Computed values

crystal & symmetry & case & functional & surface ionization energy [eV] \\
\hline
Ba$_2$O$_{18}$Ru$_7$ & P-1 & (011) surface, terminated by O (out of 3 O) over O, Ru, 2 O (out of 3 O) and Ru, from the bulk band edges & r2SCAN & 5.35 \\